Calculated properties

formula & space group & method & unit cell volume [Å³] & number of formula units Z \\
\hline
V4CuAgGa2 & Pm & MACE-MPA-0 (machine-learned potential) & 112.8 & 1 \\